First-principles data

| Compound | Space group | Method | Result |
|---|---|---|---|
| PtTe2 | P-3m1 | PBE+D3(BJ) | volume of the conventional unit cell 72.41 Å³; number of atoms in the cell 3; volume per atom 24.14 Å³ |
| rhombohedral ZrS2 | R-3m, #166 | r²SCAN+rVV10 | volume of the conventional unit cell (hexagonal axes, Z = 6) 415.6 Å³ |
| orthorhombic Na2PdBr2Cl2 | Cmce, #64 | r²SCAN+rVV10 | volume of the conventional unit cell (Z = 4) 691.0 Å³ |
| monoclinic Ir2GeSi | P21, #4 | SevenNet-l3i5 (machine-learned potential) | volume of the conventional unit cell 118.9 Å³; number of formula units Z 2; volume per atom 14.86 Å³ |
| trigonal Pt2CuAl2 | P3m1, #156 | DFT-LDA | volume of the conventional unit cell (5 atoms) 75.89 Å³; volume per atom 15.18 Å³ |
| β-As2Te3 | R-3m, #166 | r²SCAN+rVV10 | volume of the conventional unit cell (hexagonal axes, Z = 3) 425.1 Å³ |
| CuO | P4/nmm | rev-vdW-DF2 | volume of the conventional unit cell 47.24 Å³; number of formula units Z 2 |
| orthorhombic CrMo2Os6Si3 | Immm, #71 | GGA-PBEsol | volume of the conventional unit cell (Z = 2) 324.9 Å³ |
| SmSI-type HfNCl | - | r²SCAN+rVV10 | volume of the conventional unit cell (hexagonal axes, 18 atoms) 304.6 Å³; volume per atom 16.92 Å³ |
| monoclinic Cl | P21/c, #14 | DFT-LDA | volume of the conventional unit cell 91.45 Å³; number of atoms in the cell 4; volume per atom 22.86 Å³ |
| PdBe3Al2 | P63/mmc | GGA-PBEsol | volume of the conventional unit cell (12 atoms) 138.5 Å³ |
| tetragonal WSe3 | P-421m, #113 | GGA-PBE | volume of the conventional unit cell (16 atoms) 695.9 Å³ |
| Hf2SnSSe5 | Cm | rev-vdW-DF2 | volume of the conventional unit cell (18 atoms) 453.1 Å³ |
| orthorhombic Cd3MgS3Se | Amm2, #38 | GGA-PBEsol | volume of the conventional unit cell (16 atoms) 401.5 Å³ |
| triclinic C9H13N5O3 | P-1, #2 | r²SCAN+rVV10 | volume of the conventional unit cell 508.8 Å³; number of atoms in the cell 60 |
| monoclinic Sr8Al12O21Te2 | Cm, #8 | r²SCAN | volume of the conventional unit cell (Z = 2) 1594 Å³ |
| monoclinic SrCu | C2/m, #12 | PET-MAD-S 1.6 (machine-learned potential) | volume of the conventional unit cell 250.4 Å³; number of atoms in the cell 8; volume per atom 31.30 Å³ |
| Bi2SeS2 | R3m | r²SCAN+D4 | volume of the conventional unit cell (hexagonal axes, 15 atoms) 409.5 Å³; volume per atom 27.30 Å³ |
| HgP2 | P43212 | r²SCAN | volume of the conventional unit cell (24 atoms) 552.8 Å³ |
| tetragonal Ti2Ru | P4/mmm, #123 | GGA-PBEsol | volume of the conventional unit cell (6 atoms) 89.37 Å³ |
| orthorhombic Mn4CoGa | Pmn21, #31 | r²SCAN | volume of the conventional unit cell (12 atoms) 162.7 Å³ |
| YCoSi2 | P21/m | r²SCAN | volume of the conventional unit cell (Z = 2) 129.0 Å³ |
| CsHgGaF6 | Pmmm | r²SCAN+rVV10 | volume of the conventional unit cell (9 atoms) 175.8 Å³ |
| cubic HgGa7 | Fm-3m, #225 | GGA-PBEsol | volume of the conventional unit cell (32 atoms) 591.0 Å³ |